r²SCAN predicts that MgZn15Si8O40 (space group P1) has a conventional cell volume of 869.1 Å³ and a number of formula units Z of 1.

LDA predicts that SnCd$_{4}$S$_{4}$Se (space group R3m) has a unit cell volume (hexagonal axes) of 618.7 Å³, a number of formula units Z of 3 and a volume per atom of 20.62 Å³.

PET-MAD-S 1.6 (machine-learned potential) predicts that Sr$_{2}$NbN$_{3}$ (space group C2/c) has a volume of the conventional unit cell (Z = 8) of 846.9 Å³.

EAM (force field) gives Mo$_{7}$Ag (space group P4/mmm) a cell volume V (8 atoms) of 127.3 Å³.

PET-OMat-S+D3(BJ) (machine-learned potential) predicts that Bi$_{2}$S$_{3}$ (space group R$\bar{3}$c) has a volume of the unit cell (hexagonal axes) of 814.3 Å³ and a number of formula units Z of 6.

LDA predicts that Ti$_{3}$Co$_{3}$GeSi$_{2}$ (space group P$\bar{6}$2m) has a cell volume of 112.3 Å³ and a number of formula units Z of 1.

r²SCAN gives Sr$_{6}$Mn$_{2}$Fe$_{2}$O$_{13}$ (space group P4/mmm) a unit-cell volume (23 atoms) of 294.6 Å³.

r2SCAN+rVV10 gives Cs$_{2}$KAlSb$_{2}$ (space group Ibam) a volume of the conventional unit cell of 959.3 Å³, a number of formula units Z of 4 and a volume per atom of 39.97 Å³.